Computed values

A barium dopant on a silicon site in 4H-SiC (site 2a: 0 0 0) was studied in HSE06, where its double acceptor level (-1/-2) above Ev equals 1.92 eV and its double acceptor level (-1/-2) below Ec equals 1.22 eV.